Computed values

Ba2Sc2O5 (space group Pbam, orthorhombic) by r2SCAN => mean Bader charge (Ba) 1.53 e, mean Bader charge (Sc) 2.01 e, mean Bader charge (O) -1.42 e
Ca2Pd3AgAl4 (space group P-4m2) by r2SCAN => mean Bader charge (Ca) 1.43 e, mean Bader charge (Pd) -2.39 e, mean Bader charge (Ag) -1.35 e, mean Bader charge (Al) 1.42 e
CsZnPO4 (cesium zinc orthophosphate) (space group Pnma, orthorhombic) by r2SCAN => mean Bader charge (Cs) 0.90 e, mean Bader charge (Zn) 1.42 e, mean Bader charge (P) 3.89 e, mean Bader charge (O) -1.55 e
CaPt6Ga4 (space group P-6m2) by r2SCAN => mean Bader charge (Ca) 1.47 e, mean Bader charge (Pt) -0.72 e, mean Bader charge (Ga) 0.72 e
Cu2At3 (space group Imm2, orthorhombic) by r²SCAN+rVV10 => mean Bader charge (Cu) 0.31 e, mean Bader charge (At) -0.20 e
HfZrBi (space group I4mm, tetragonal) by r2SCAN => mean Bader charge (Hf) 0.43 e, mean Bader charge (Zr) 0.74 e, mean Bader charge (Bi) -1.17 e
Zr3CuO (space group Cmcm, orthorhombic) by r2SCAN => mean Bader charge (Zr) 1.12 e, mean Bader charge (Cu) -1.84 e, mean Bader charge (O) -1.51 e
RhSBr (space group F-43m, cubic) by r2SCAN => mean Bader charge (Rh) 0.59 e, mean Bader charge (S) -0.23 e, mean Bader charge (Br) -0.36 e
ScVAu4 (space group P4/mmm) by r2SCAN => mean Bader charge (Sc) 1.70 e, mean Bader charge (V) 1.27 e, mean Bader charge (Au) -0.74 e
NaLiNi(PO4)F (space group P21/c, monoclinic) by r²SCAN+U => mean Bader charge (Na) 0.90 e, mean Bader charge (Li) 0.91 e, mean Bader charge (Ni) 1.43 e, mean Bader charge (P) 3.87 e, mean Bader charge (O) -1.57 e, mean Bader charge (F) -0.82 e
Sm3Co3Ga (space group Cmcm, orthorhombic) by r2SCAN => mean Bader charge (Sm) 1.22 e, mean Bader charge (Co) -0.98 e, mean Bader charge (Ga) -0.71 e
BaCoRuO6 (space group P312, trigonal) by r²SCAN+U => mean Bader charge (Ba) 1.71 e, mean Bader charge (Co) 1.59 e, mean Bader charge (Ru) 2.31 e, mean Bader charge (O) -0.93 e
Ta7Mo5 (space group Cmmm, orthorhombic) by r2SCAN => mean Bader charge (Ta) 0.26 e, mean Bader charge (Mo) -0.37 e
Zr2Ti3Ir (space group P63/mmc, hexagonal) by r2SCAN => mean Bader charge (Zr) 0.76 e, mean Bader charge (Ti) 0.45 e, mean Bader charge (Ir) -2.87 e
C24H34N2O12 (space group P-1, triclinic) by r²SCAN+rVV10 => mean Bader charge (C) 0.33 e, mean Bader charge (H) 0.28 e, mean Bader charge (O) -1.25 e, mean Bader charge (N) -1.16 e
TeSe3O9 (space group Cc, monoclinic) by r2SCAN => mean Bader charge (Te) 3.36 e, mean Bader charge (Se) 2.12 e, mean Bader charge (O) -1.08 e
Sc4Mo2Ge3C3 (space group C2/c, monoclinic) by r2SCAN => mean Bader charge (Sc) 1.61 e, mean Bader charge (Mo) 0.96 e, mean Bader charge (Ge) -0.95 e, mean Bader charge (C) -1.84 e
K6O3Cl (space group P21/m, monoclinic) by r²SCAN+rVV10 => mean Bader charge (K) 0.79 e, mean Bader charge (O) -1.30 e, mean Bader charge (Cl) -0.85 e
Cs2SiOS2 (space group P-1) by r²SCAN+rVV10 => mean Bader charge (Cs) 0.83 e, mean Bader charge (Si) 2.99 e, mean Bader charge (O) -1.69 e, mean Bader charge (S) -1.48 e
Mg3In3Sn (space group P63/m) by r2SCAN => mean Bader charge (Mg) 1.17 e, mean Bader charge (In) -0.95 e, mean Bader charge (Sn) -0.63 e
K3NaRh2O6 (space group C2/m) by r2SCAN => mean Bader charge (K) 0.82 e, mean Bader charge (Na) 0.86 e, mean Bader charge (Rh) 1.53 e, mean Bader charge (O) -1.06 e
Hf5Zr (space group P-62m, hexagonal) by r2SCAN => mean Bader charge (Hf) -0.09 e, mean Bader charge (Zr) 0.50 e
La2AgSi (space group Amm2, orthorhombic) by r2SCAN => mean Bader charge (La) 1.33 e, mean Bader charge (Ag) -1.16 e, mean Bader charge (Si) -1.49 e
MnCr2TiO6 (space group R3, rhombohedral) by r²SCAN+U => mean Bader charge (Mn) 1.56 e, mean Bader charge (Cr) 1.87 e, mean Bader charge (Ti) 2.35 e, mean Bader charge (O) -1.28 e
C14H8Cl2CuO4 (space group P21/c, monoclinic) by r²SCAN+rVV10 => mean Bader charge (Cu) 1.23 e, mean Bader charge (H) 0.09 e, mean Bader charge (C) 0.23 e, mean Bader charge (O) -1.19 e, mean Bader charge (Cl) -0.25 e
Pd12InBi3 (space group P4/mmm, tetragonal) by r2SCAN => mean Bader charge (Pd) -0.24 e, mean Bader charge (In) 0.82 e, mean Bader charge (Bi) 0.68 e
K2YHfS4 (space group P2/m, monoclinic) by r2SCAN => mean Bader charge (K) 0.79 e, mean Bader charge (Y) 1.95 e, mean Bader charge (Hf) 2.09 e, mean Bader charge (S) -1.41 e
Sr2Ni5Ge4 (space group Fmmm, orthorhombic) by r2SCAN => mean Bader charge (Sr) 1.38 e, mean Bader charge (Ni) -0.34 e, mean Bader charge (Ge) -0.27 e
Sc3NiIr2 (space group Cmmm, orthorhombic) by r2SCAN => mean Bader charge (Sc) 1.59 e, mean Bader charge (Ni) -1.11 e, mean Bader charge (Ir) -1.83 e
NiAuAs2 (space group P-3m1, trigonal) by r2SCAN => mean Bader charge (Ni) 0.13 e, mean Bader charge (Au) -0.15 e, mean Bader charge (As) 0.01 e
CaAgGa2Al2 (space group P-3m1, trigonal) by r2SCAN => mean Bader charge (Ca) 1.34 e, mean Bader charge (Ag) -0.61 e, mean Bader charge (Ga) -1.43 e, mean Bader charge (Al) 1.06 e
Hf2FeNi (space group P4/mmm, tetragonal) by r2SCAN => mean Bader charge (Hf) 1.32 e, mean Bader charge (Fe) -1.27 e, mean Bader charge (Ni) -1.37 e